Simulation summary

Compound & Symmetry & Functional & Unit-cell volume [Å³] & Number of formula units Z \\
\hline
ScAlGa & Cmcm & WC & 215.9 & 4 \\